Calculated properties

[r2SCAN] Ag9In4 with gold occupying 7 out of 36 silver sites and aluminum occupying 3 out of 16 indium sites (remark: it fails the test of stability): volume change on forming from the elements = -4.95 %, heat of formation = -0.1035 eV/atom, energy above competing phases = 0.045 eV/atom
[r2SCAN] NiTi4Si (P4/mcc): energy above hull = 32 meV/atom, cohesive energy = 5.14 eV/atom, states at Fermi level = 0.80 per eV per atom, unenhanced Sommerfeld coefficient = 11.34 mJ/(mol K²), density = 5.05 g/cm³
[r2SCAN] Ti4CN3 (R-3m): energy above hull = 11 meV/atom, cohesive energy = 6.81 eV/atom, states at Fermi level = 0.35 per eV per atom, unenhanced Sommerfeld coefficient = 6.56 mJ/(mol K²), density = 5.29 g/cm³
[PBEsol+DMFT] CrIr3 (Pm-3m): electronic heat capacity coefficient γ = 17.720 mJ/(mol K²)